First-principles data

| formula | space group | theory | result |
|---|---|---|---|
| C₁₀H₁₈O₆ | P2₁/c, no. 14 | r2SCAN+rVV10 | valence-band hole effective mass at an angle of 7° to a 1.0 m0; hole effective mass along b 4.3 m0; hole effective mass at 7 degrees from the direction perpendicular to the ab plane 5.3 m0 |
| Rb3Pm3PaS8 | R-3m | r2SCAN+rVV10 | effective hole mass parallel to the ab plane 41 m0 |